Compound & Symmetry & Theory & Result \\
\hline
SiGeAs2O & P21 & DFT (PBEsol) & volume of the unit cell (10 atoms) 203.3 Å³ \\
tantalum(II) oxide & P4/nmm & MS-PBEl & unit cell volume (4 atoms) 46.03 Å³ \\
Li$_2$PdBr$_6$ & R-3 & HSE06+D3(BJ) & cell volume V (hexagonal axes, Z = 3) 633.0 Å³; volume per atom 23.44 Å³ \\
fcc elemental lithium & - & DFT (r2SCAN) & volume of the conventional unit cell 83.82 Å³; number of atoms in the cell 4 \\